Computed values

Within r²SCAN, Ac1 O7 Rb1 Ta2 (P4/mmm, tetragonal) is found to have a cell volume of 172.3 Å³, a number of atoms in the cell of 11 and a volume per atom of 15.66 Å³. Within HSEsol, Mg2ZnO3 (Pnma) is found to have a unit cell volume of 221.5 Å³ and a number of atoms in the cell of 24. Within r²SCAN, Nb11VSi11B (Imm2) is found to have a conventional cell volume (Z = 2) of 712.8 Å³. C1 S2 Zr3 (R-3m, rhombohedral) was studied in PBEsol, where its cell volume V (hexagonal axes) equals 283.1 Å³ and its number of formula units Z equals 3. Ge1 Hf1 N8 Si3 Sn1 (Pm, monoclinic) was studied in PBE, where its volume of the unit cell (Z = 1) equals 181.3 Å³. AlTi4N3 MAX phase was studied in LAK, where its conventional cell volume equals 183.5 Å³ and its number of formula units Z equals 2. Within r²SCAN, Na3Er4Pd24AuO32 (Im-3) is found to have a conventional cell volume (128 atoms) of 1524 Å³. Within SevenNet-0 (machine-learned potential), Ca4 Ge3 Mg4 Si1 (I4mm, tetragonal) is found to have a unit cell volume (24 atoms) of 570.2 Å³ and a volume per atom of 23.76 Å³. Sn2 Te1 (P6_3/mmc, hexagonal) was studied in r2SCAN+SOC, where its cell volume V (Z = 2) equals 180.9 Å³. Within PBE, Ge1 Si3 Ti1 Zr1 (C222, orthorhombic) is found to have a unit cell volume of 384.7 Å³ and a number of formula units Z of 4. Within HSE06, Sb2S3 (R-3c) (remark: doubtful: it relaxed to a cell whose proportions differ from the given one's by over 8%) is found to have a unit cell volume (hexagonal axes, Z = 6) of 876.8 Å³ and a volume per atom of 29.23 Å³. Within r²SCAN, Al1 C3 Hf2 W2 (P6_3/mmc, hexagonal) is found to have a volume of the conventional unit cell (16 atoms) of 204.8 Å³. SiGe (Fmmm) was studied in PET-OMAD-S (machine-learned potential), where its unit-cell volume equals 359.9 Å³, its number of atoms in the cell equals 16 and its volume per atom equals 22.50 Å³. rock-salt RbF (Fm-3m) was studied in SevenNet-l3i5 (machine-learned potential), where its volume of the conventional unit cell (Z = 4) equals 189.6 Å³ and its volume per atom equals 23.70 Å³. Within r2SCAN+rVV10, O12 Te3 W1 (R-3, rhombohedral) is found to have a cell volume V (hexagonal axes, 48 atoms) of 553.0 Å³. Cu3 Mo1 (P6_3/mmc, hexagonal) was studied in SevenNet-0 (machine-learned potential), where its unit cell volume (Z = 2) equals 101.9 Å³.